First-principles data

r²SCAN predicts that calcium ferrite-type SrSc2O4 has a total magnetic moment of 0.00 μB/formula unit.

r²SCAN predicts that tetragonal Mn3Co (space group P4/mmm, #123) has a total magnetic moment of 4.71 μB/formula unit.

r²SCAN predicts that tetragonal GdNb5Os4 (space group P4/m, #83) has a total magnetic moment of 7.03 μB/formula unit.

r²SCAN gives SmFeCo (space group Imma) (remark: 4f moments left out) a total magnetic moment of 3.1 μB/formula unit.

r²SCAN+rVV10 predicts that defect chalcopyrite HgGa2S4 (space group I-4) has a total magnetic moment of 0.00 μB/formula unit.

PBEsol+SOC gives trigonal Mn5HgS2Te4 (space group P3m1, #156) (remark: not the ground state) a total magnetic moment of 24.81 μB/formula unit.

r²SCAN predicts that tetragonal Fe4PS3 (space group P4mm, #99) has a total magnetic moment of 0.00 μB/formula unit.

r²SCAN gives tetragonal Fe2GaAl (space group P4/mmm, #123) a total magnetic moment of 0.00 μB/formula unit.